DFT results

## tetragonal ClLiNa2O (P4/mmm, No. 123)
r²SCAN shifted to the HSE06 gap results
refractive index at long wavelengths: 1.62
electronic permittivity: 2.63
refractive index at 589 nm: 1.65
birefringence at long wavelengths: 0.023
birefringence at 589 nm: 0.027
Abbe number: 33

## trigonal F9Mn2Rb3Zn (P-3m1, No. 164)
r²SCAN+U shifted to the HSE06 gap results
refractive index at long wavelengths: 1.51
electronic permittivity: 2.29
refractive index at 589 nm: 1.52
birefringence at long wavelengths: 0.000
birefringence at 589 nm: 0.000
Abbe number: 79

## Cs2KAt3 (P-3m1)
r²SCAN+rVV10 shifted to the HSE06 gap results
refractive index at long wavelengths: 1.79
electronic permittivity: 3.20
refractive index at 589 nm: 1.84
birefringence at long wavelengths: 0.006
birefringence at 589 nm: 0.007
Abbe number: 20

## tetragonal BaMn2O5Sr (P4/mmm, No. 123)
r²SCAN+U shifted to the HSE06 gap results
refractive index at long wavelengths: 2.16
electronic permittivity: 4.68
refractive index at 589 nm: 2.26
birefringence at long wavelengths: 0.147
birefringence at 589 nm: 0.185
Abbe number: 14